Fe7Ta6(01-12) [R-3m], outermost layer Fe, subsurface Ta, Fe and Ta2Fe2; r2SCAN; E_vac − EF: 4.16 eV
Hg12Mg17(100) [I-43m]; r2SCAN; E_vac − EF: 3.93 eV